First-principles data

compound & symmetry & case & expt. & method & remark & result \\
\hline
monoclinic Cs2Cd2SPo2 & #12 & - & - & DFT-PBEsol & - & lowest optical phonon frequency at Γ (imaginary shown as negative) 30.77 cm⁻¹ \\
InSbSe3 & Cmc21 & electrons & - & r2SCAN + spin-orbit coupling & The undoped crystal's own electrons and holes change the coefficient by 10 μV/K or more up to 10¹⁸ per cm³ at 600 K and up to 10¹⁹ at 900 K, and the second set's often at heavier doping and lower temperature too. Those values hang on the gap, and on giving electrons and holes the same relaxation time. r2SCAN usually makes a gap too narrow. HSE06 gives these bands a gap of 0.58 eV & Seebeck coefficient α for a doping density of 1e+18/cm³ at 300 K -341 μV K⁻¹; Seebeck coefficient α for a doping density of 1e+19/cm³ at 300 K -169 μV K⁻¹; Seebeck coefficient α for a doping density of 1e+20/cm³ at 300 K -65 μV K⁻¹; Seebeck coefficient α for a doping density of 1e+21/cm³ at 300 K -42 μV K⁻¹ \\
BaAg & Pnma & (101) surface & - & r2SCAN+rVV10 & - & WF 2.3 eV \\
rhombohedral graphite (C) & R-3m & dilute Cu solute & - & r2SCAN+rVV10 & it replaces C & solution energy referenced to the solute's elemental chemical potential 7.42 eV; dissolution enthalpy under solute-saturated conditions 7.42 eV; volume difference relative to the pure host 3.9 Å³ per solute atom; impurity magnetic moment 0.2 μ_B; strongest solute–vacancy binding energy among neighboring sites 8.91 eV \\
monoclinic Tl2Sc2ZrSe6 & #12 & - & - & r2SCAN+rVV10 & - & per-atom electron population of the occupied Tl(6s) states 1.9; centre of gravity of the occupied Tl 6s states with respect to the top of the valence band -4.89 eV; per-atom electron population of the occupied Tl(6p) states 0.9; per-atom electron population of the occupied Sc(3d) states 1.6; per-atom electron population of the occupied Zr(4d) states 2.6; per-atom electron population of the occupied Se(4p) states 4.7 \\
pyrochlore Gd2Ge2O7 & - & - & Gd2Ge2O7 (phase not stated): density = 6.7 g/cm³ & DFT-r2SCAN & - & formation energy relative to the convex hull 10 meV per atom; cohesive energy (E_coh) 6.02 eV atom⁻¹; D_calc 7.58 g/cm³ \\
Hg5S2SeTe2 & R3m & - & - & PET-OMat-S (machine-learned potential) & - & polycrystalline shear modulus in the Voigt-Reuss-Hill approximation 14.03 GPa; VRH-averaged elastic modulus E 37.61 GPa; second-order elastic constant C11 57.58 GPa; second-order elastic constant C12 31.50 GPa; second-order elastic constant C13 26.72 GPa; second-order elastic constant C33 69.19 GPa \\
orthorhombic BaTeSe2 & #21 & - & - & r2SCAN+rVV10 & - & ε_1 at 633 nm -0.25; Im(ε) at 633 nm 7.5 \\
PuB2O6 & C2 & - & - & DFT-HSE06 & - & calculated energy band gap of an isolated layer 3.60 eV \\
triclinic EuBiVO5 & #2 & - & - & DFT-r2SCAN & - & per-atom electron population of the occupied Bi(6p) states 1.3; DOS-weighted average of E − E_F over occupied Bi 6p states -6.31 eV; per-atom electron population of the occupied V(3d) states 3.0; DOS-weighted average of E − E_F over occupied V 3d states -6.29 eV; per-atom electron population of the occupied O(2p) states 4.8; DOS-weighted average of E − E_F over occupied O 2p states -5.41 eV \\
tetragonal MgPd2Ga2 & #127 & - & - & DFT-r2SCAN & - & bulk modulus B_0 125 GPa \\
orthorhombic Al2NP & #26 & (010) biaxial strain, ε = -3% & - & DFT-r2SCAN & without LO-TO splitting & maximum zone-center phonon frequency (no LO-TO splitting) 710 cm⁻¹ \\
monoclinic Y2PtSi2 & #12 & - & - & DFT-r2SCAN & - & mean-field critical temperature 196 K; Weiss constant θ 196 K; width of the magnon spectrum 290 meV \\
orthorhombic W3Pt6Co2Cu & #65 & - & - & DFT-PBEsol & - & average volume per atom 14 Å³ per atom \\
tetragonal ScV2Pd9 & #123 & - & - & DFT-r2SCAN & - & Drude plasma energy ħΩ_p 3.28 eV; rms band velocity at the Fermi level 3.71 ×10⁵ m/s; ρ_0λ product 18.4 ×10⁻¹⁶ Ω m²; plasma frequency along the direction where it is lowest 1.70 eV; largest principal value of ω_p 3.83 eV; product of resistivity and electron mean free path along the most favourable axis 13.6 ×10⁻¹⁶ Ω m² \\
TiS2 & R-3m & - & - & HSE06 + spin-orbit coupling & - & a-axis electrical conductivity per relaxation time σ/τ of the undoped material at 300 K 4.5e-05 ×10¹⁸ per Ω m s; a-axis electrical conductivity per relaxation time σ/τ of the undoped material at 600 K 0.050 ×10¹⁸ per Ω m s; a-axis electrical conductivity per relaxation time σ/τ of the undoped material at 900 K 0.68 ×10¹⁸ per Ω m s; undoped electrical conductivity over relaxation time along the c axis at 300 K 4.3e-06 ×10¹⁸ per Ω m s; undoped electrical conductivity over relaxation time along the c axis at 600 K 0.0039 ×10¹⁸ per Ω m s; undoped electrical conductivity over relaxation time along the c axis at 900 K 0.048 ×10¹⁸ per Ω m s \\
YBi(PO4)2 & I-4m2 & interstitial O & - & r2SCAN with HSE06 band edges & - & (+/0) level relative to the valence band maximum 0.85 eV; (+/0) level's depth below the conduction band minimum 5.39 eV; (0/2-) level relative to the valence band maximum 2.69 eV; (0/2-) level's depth below the conduction band minimum 3.55 eV \\
rhombohedral BaLa3(BO3)4 & #155 & - & - & DFT-r2SCAN & - & N_5d(E_F) of Ba in states/(eV·Ba atom) 0.084; N_5d(E_F) of La in states/(eV·La atom) 0.074; N_4f(E_F) of La in states/(eV·La atom) 0.071; N_2p(E_F) of B in states/(eV·B atom) 0.004; N_2p(E_F) of O in states/(eV·O atom) 0.84 \\
cubic ZrRu3C & #221 & - & - & DFT-r2SCAN & - & vibrational free energy at 50 K 48 meV per atom; vibrational free energy at 100 K 46 meV per atom; vibrational free energy at 200 K 33 meV per atom; vibrational free energy at 298 K 11 meV per atom; vibrational free energy at 600 K -98 meV per atom; vibrational free energy at 1000 K -299 meV per atom \\
RbNaAl2Cl8 & R-3 & - & - & DFT-HSE06 & - & calculated E_g 6.9 eV \\
TiIrPtNi & Pmmm & - & - & DFT-HSE06 & - & heat of formation -0.8 eV atom⁻¹ \\
Ca3PdPt6B2 & R-3m & - & - & DFT-r2SCAN & - & mean atoms-in-molecules (AIM) charge on Ca 1.42 e; mean atoms-in-molecules (AIM) charge on Pd -0.51 e; mean atoms-in-molecules (AIM) charge on Pt -0.74 e; mean atoms-in-molecules (AIM) charge on B 0.35 e \\
Sm3GaC & Pm-3m & electrons & - & r2SCAN + spin-orbit coupling & The undoped crystal's own electrons and holes change the coefficient by 10 μV/K or more up to 10²¹ per cm³ at 300 K, up to 10²¹ at 600 K and up to 10²¹ at 900 K, and the second set's often at heavier doping and lower temperature too. Those values, of which some even have their sign reversed, hang on the overlap, and on giving electrons and holes the same relaxation time. r2SCAN can close a real gap & (S²σ/τ)_max at T = 300 K 8.0 ×10¹⁰ W/(m K² s); (S²σ/τ)_max at T = 600 K 13 ×10¹⁰ W/(m K² s); (S²σ/τ)_max at T = 900 K 9.5 ×10¹⁰ W/(m K² s) \\
tetragonal ScNiC2 & #129 & - & - & DFT-r2SCAN & - & interband part of Im ε(ω) at a photon energy of 3 eV 11; interband part of Im ε(ω) at a photon energy of 5 eV 6.0 \\
Sr4AsNTe & Cmcm & - & - & r2SCAN+rVV10 & - & ratio of bulk modulus to shear modulus 1.55; longitudinal speed of sound 4.35 km s⁻¹; speed of sound (transverse waves) 2.56 km s⁻¹; average acoustic velocity 2.84 km s⁻¹; T_Debye 274 K; minimal lattice thermal conductivity (k_min) 0.55 W/m-K \\
NaHgIn & P-6m2 & - & - & DFT-r2SCAN & - & interband part of Im ε(ω) at a photon energy of 3 eV 7.1; interband part of Im ε(ω) at a photon energy of 5 eV 2.5 \\
rhombohedral ordered Hg0.5Cd0.5Se0.5S0.5 & #160 & H_i center & - & a hydrogen-like model (on r2SCAN's band mass) & a hydrogen-like estimate & depth of the defect donor level from the conduction band edge (HSE06 hybrid functional) 0.00 eV; HSE06 depth of the defect's deepest level from the nearer band edge 0.00 eV \\
non-crystalline Hf0.59Al0.3Ti0.11O1.85 & - & - & - & r2SCAN+rVV10 & a learned potential made the glass & material density 7.25 g/cm³ \\
cubic Cr3Ge & #223 & 600 K & - & DFT-r2SCAN & - & frequency ω at which the normalized cumulative κ_L reaches 50% 134 cm⁻¹; frequency ω at which the normalized cumulative κ_L reaches 90% 236 cm⁻¹ \\
cubic Nb3Al2C & #213 & Nb 3d5/2 core level & - & DFT-HSE06 & - & BE relative to E_F 202.01 eV \\
trigonal TlVTeO6 & #163 & - & - & DFT-r2SCAN & - & D_calc 5.72 g/cm³; energy relative to the most stable decomposition products 71 meV per atom; cohesive energy (E_coh) 4.45 eV atom⁻¹ \\
Fe7Ge3 & C2/m & - & - & DFT-r2SCAN & - & average volume per atom 13 Å³ per atom \\